Calculated properties

[r²SCAN] La6Au3N2 (space group I4/mmm): N(E_F) with SOC = 1.09 per eV per atom
[r²SCAN] Sr3Ce2UN6 (space group C2/m): avg. Bader charge (Sr) = 1.42 e, avg. Bader charge (Ce) = 1.92 e, avg. Bader charge (U) = 2.32 e, avg. Bader charge (N) = -1.74 e
[r²SCAN] ScZnGe (space group Pnma): absolute value of eQV_zz/h at the zinc nucleus = 7.12 MHz, highest zero-field quadrupole resonance frequency of the Zn nuclei = 2.12 MHz, zz component of the Ge electric-field-gradient tensor in its principal axis system = 8.17 ×10²¹ V/m², EFG asymmetry (Ge) = 0.24, absolute value of eQV_zz/h at the germanium nucleus = 38.7 MHz, highest zero-field quadrupole resonance frequency of the Ge nuclei = 6.42 MHz
[r²SCAN+rVV10] Zr3TaSe8 (space group C2/m): calculated density = 5.964 g cm⁻³, mean nearest-neighbour distance = 2.636 Å
[r²SCAN+rVV10] Ag(O2)F (space group Cmcm): zz component of the F electric-field-gradient tensor in its principal axis system = 8.98 ×10²¹ V/m², EFG asymmetry (F) = 0.07
[r²SCAN] Sm2Co15Ga2 (space group R-3m): total magnetization excluding 4f moments = 23.81 μB per formula unit, non-4f contribution to the magnetisation = 1.12 T, Fermi-level spin polarization in percent (4f moments excluded) = -51
[r²SCAN+SOC] Sn3Se2S2 (space group C2/m): E_g (r2SCAN+SOC) = 0.42 eV
[r²SCAN] Pd12AuSn3 (space group P4/mmm): N(E_F) with SOC = 0.74 per eV per atom
[r²SCAN] La6RhIr2N (space group R3): avg. Bader charge (La) = 1.28 e, avg. Bader charge (Rh) = -1.66 e, avg. Bader charge (Ir) = -2.11 e, avg. Bader charge (N) = -1.82 e
[PBEsol] Au3In4 (space group Cmmm): lowest ω_opt(Γ) (< 0 if imaginary) = 30.69 1/cm
[r²SCAN+rVV10] OsSb2(110) (Pnnm) on top of La2O3(110) (Ia-3): work of interfacial separation = 0.939 J m⁻², closest atomic contact across the interface = 2.04 Å, interface dipole potential = 1.95 eV
[r²SCAN+U shifted to the HSE06 gap] Mn3Fe2Ti(PO4)6 (space group P1): theoretical energy difference ΔE (absorption onset minus band gap) = 1.11 eV, energy at which direct absorption first reaches 10 per micrometre = 2.41 eV, direct contribution to the absorption coefficient at 589 nm = 0.00 per μm, η_max of an ideal 0.5 μm thick solar cell (direct transitions only) = 6.8 %
[r²SCAN] W2SiP (space group P4mm): rigidity modulus = 177 GPa, modulus of elasticity = 429 GPa, ν = 0.21, calculated density = 12.8 g cm⁻³, K = 249 GPa, universal anisotropy index A^U = 0.20
[r²SCAN] CaHfO3 (space group Imma): m*_h,a = 0.88 m0, c-axis hole mass m_h,c = 1.1 m0, b-axis hole mass m_h,b = 2.9 m0
[HSE06] Pt2Si (space group I4/mmm): lowest ω_opt(Γ) (< 0 if imaginary) = 140.7 1/cm
[r²SCAN+rVV10] Y4Te3Se4 (space group C2/m): elastic stiffness constant C11 = 91.0 GPa, elastic stiffness constant C12 = 34.4 GPa, elastic stiffness constant C13 = 34.5 GPa, elastic stiffness constant C22 = 80.6 GPa, elastic stiffness constant C23 = 32.5 GPa, elastic stiffness constant C33 = 84.5 GPa